Computed values

CrO9P3 (P-6c2) by r2SCAN+U shifted to the HSE06 gap -> real part of the refractive index at 589 nm with the electric field perpendicular to c 1.58, n_c(589 nm) 1.63
HgGaAlTe2Se2 (C2) by r2SCAN+rVV10 shifted to the HSE06 gap -> refractive index for 589 nm light polarised parallel to the a-axis 3.10, b-axis refractive index at 589 nm 3.32, refractive index at 589 nm normal to the ab plane 3.46
InLaSr2Te4 (P2/m) by r2SCAN+rVV10 shifted to the HSE06 gap -> refractive index along a* (λ = 589 nm) 3.09, b-axis refractive index at 589 nm 3.19, n_c(589 nm) 3.71
CoK2NpO6 (I4/mmm) by r2SCAN+U shifted to the HSE06 gap -> real part of the refractive index at 589 nm with the electric field perpendicular to c 2.71, n_c(589 nm) 2.05
apatite-type IO12P3Pb5 by r2SCAN shifted to the HSE06 gap -> real part of the refractive index at 589 nm with the electric field perpendicular to c 2.16, n_c(589 nm) 2.18
As2O8RbTa (C2/m) by r2SCAN shifted to the HSE06 gap -> b-axis refractive index at 589 nm 1.73, refractive index for 589 nm light polarised parallel to the a-axis 1.74, refractive index at 589 nm normal to the ab plane 1.77
Cs8HfMo6O24 (C2/m) by r2SCAN shifted to the HSE06 gap -> n(589 nm) at 52° from the a axis 1.84, b-axis refractive index at 589 nm 1.85, refractive index (589 nm, 33° from c) 1.87
Au3CsNa2Sb2 (R-3m) by r2SCAN+rVV10 shifted to the HSE06 gap -> real part of the refractive index at 589 nm with the electric field perpendicular to c 4.13, n_c(589 nm) 4.18
I4O12Zr (P4/n) by r2SCAN+rVV10 shifted to the HSE06 gap -> real part of the refractive index at 589 nm with the electric field perpendicular to c 2.05, n_c(589 nm) 2.19
NaTi2SbO6 (P4mm) by r2SCAN shifted to the HSE06 gap -> real part of the refractive index at 589 nm with the electric field perpendicular to c 2.15, n_c(589 nm) 2.22
C34H22N4O8 (P-1) by r2SCAN+rVV10 shifted to the HSE06 gap -> refractive index at 589 nm for light polarized at 14° to b 1.66, refractive index along a* (λ = 589 nm) 1.98, refractive index (589 nm, 11° from c) 2.17
BaO8TaV2 (P1) by r2SCAN+U shifted to the HSE06 gap -> refractive index (589 nm, 45° from c) 2.21, n(589 nm) at 48° from the a axis 2.31, n(589 nm) at 43° from the a axis 2.46
C8H12CdN6O4S2 (P21/c) by r2SCAN+rVV10 shifted to the HSE06 gap -> b-axis refractive index at 589 nm 1.65, refractive index n for 589 nm light polarised almost normal to the a–b plane 1.87, n(589 nm) at 4° from the a axis 1.98
C3H14N2O11S2U (P-1) by r2SCAN+rVV10 shifted to the HSE06 gap -> refractive index at 589 nm for light polarized at 17° to b 1.64, refractive index (589 nm, 22° from c) 1.67, n(589 nm) at 37° from the a axis 1.71
ordered Rb0.5K1.5AgAs (Pm) by r2SCAN+rVV10 shifted to the HSE06 gap -> n(589 nm) at 38° from the a axis 2.67, refractive index (589 nm, 52° from c) 3.33, b-axis refractive index at 589 nm 3.64
Cs2Cu3KP2 (R-3m) by r2SCAN+rVV10 shifted to the HSE06 gap -> real part of the refractive index at 589 nm with the electric field perpendicular to c 3.10, n_c(589 nm) 2.74